Calculated properties

| formula | symmetry | case | method | result | experimental value |
|---|---|---|---|---|---|
| TiSb2 | I4/mcm, no. 140 | - | r2SCAN | ΔHf -0.42 eV per atom | - |
| AgPbCu2Pd3O8 | C2/m | - | r2SCAN | volumetric mass density 6.80 g/cm^3; energy above the convex hull of competing phases 17 meV atom⁻¹; cohesive energy 3.92 eV per atom | - |
| MnSO3F2 | Cc, no. 9 | - | PBEsol+U+V (U and V by linear response) | maximum atomic moment m_max within PBEsol+U+V 4.08 Bohr magnetons | - |
| RbLuTe2 | R-3m | - | r2SCAN+rVV10 | magnetic moment per atom 0.00 μB/atom | - |
| KU4O9(OH)3 | R3 | - | r2SCAN+U | volumetric mass density 6.79 g/cm^3 | - |
| Au | Fm-3m | -2% biaxial strain in the (001) plane | PW91 | electronic density of states near the Fermi level (within about 0.2 eV) 0.290 states/eV per atom; Fermi velocity averaged over the Fermi surface 13.37 10⁵ m/s; intraband plasma frequency ωp (isotropic average) 8.805 eV; in-plane Drude plasma frequency 8.803 eV; c-axis unscreened plasma energy 8.809 eV; product of resistivity and electron mean free path, averaged over directions 8.608 10⁻¹⁶ Ω m² | unstrained Au (Fm-3m): plasma energy 9.06 eV (Drude fit to measured dielectric function), plasma energy 9 eV (approximate, Drude plasma energy), plasma energy 8.83 eV (optical constants) |
| Fr2CsYBr6 | Fm-3m, no. 225 | - | G0W0 with spin-orbit coupling | calculated energy gap 6.61 eV | - |
| SrNi2Si2 | I4/mmm, no. 139 | - | PBE | magnetic moment per atom 0.00 μB/atom | - |
| inverse perovskite Ba3PbO | Pm-3m, no. 221 | - | PBE | volumetric mass density 6.297 g/cm^3 | - |
| GaAlN2 | P3m1 | +2% biaxial strain in the (11-20) plane, other dimensions held | PBEsol+D3 | calculated energy gap 2.51 eV | - |
| HoO(OH) | Pmn21, no. 31 | - | r2SCAN+rVV10 | volumetric mass density 7.84 g/cm^3; energy above the convex hull of competing phases 33 meV atom⁻¹ | - |
| ScTiN2 | R-3m, no. 166 | - | r2SCAN | 300 K resistivity of 8-nm-wide square nanowires calculated with the r²SCAN functional 28.8 μΩ cm | - |
| LiNi2FeO4 | P2/c, no. 13 | transition: Curie | r2SCAN+U linear response, Monte Carlo | linear-response Curie temperature TC 333 K | - |
| ScAg2 | I4/mmm, no. 139 | - | PET-OMAD-S (machine-learned potential) | bulk elastic modulus 98 GPa | - |
| TiTa3Co8 | P-4m2 | on the lattice of TiMo3Co8 | PBEsol | average nearest-neighbor distance 2.440 angstrom; average nearest-neighbor distance at the 16-coordinate Ta site 2.749 angstrom | - |
| Ag3O | P-31m, no. 162 | - | PBEsol | twice the first moment of the Eliashberg function α²F(ω) 105 meV²; logarithmic average phonon frequency ω_log 16.3 meV | - |
| Ba4Ca2Al9 | R3m | - | r2SCAN | average volume per atom 27.8 Å3/atom | - |
| Mn2CuGa | P4/nmm, no. 129 | compare: mixture | RPBE against the same mixture | RPBE formation energy with respect to the mixture of competing phases -11 meV atom⁻¹ | - |
| K2YScSe4 | P2/m, no. 10 | - | HSE06 | calculated energy gap 2.47 eV | - |
| SrTl | Pm-3m, no. 221 | wavelength: 633, thickness: 10 | r2SCAN | minimum plasma energy over polarizations 5.92 eV; energy Epl of the lowest-lying plasmon 7.26 eV; width of the transparency window above the lowest plasmon 0.00 eV; R at 633 nm 71 %; LSPR quality factor −ε′/ε″ (λ = 633 nm) 1.18; lightness L* 82 | - |
| NaMg5As | P4/nmm, no. 129 | - | r2SCAN+rVV10 | magnetic moment per atom 0.00 μB/atom | - |
| Hf3ZrN4 | P-6m2, no. 187 | - | SevenNet-0 (machine-learned potential) | bulk elastic modulus 266 GPa | - |
| Ta4PtSi | P4/nbm, no. 125 | - | PBE | volumetric mass density 15.33 g/cm^3; energy above the convex hull of competing phases 12 meV atom⁻¹; cohesive energy 7.62 eV per atom; DOS at EF 0.24 per eV per atom | - |
| MnIrAl | P63/mmc, no. 194 | - | r2SCAN | largest local moment 3.74 Bohr magnetons; saturation magnetic polarisation Js 0.00 T; absolute value of the spin polarization at EF 0.0 %; energetic preference for ferromagnetism over the lowest-lying alternative ordering -56 meV per magnetic atom | - |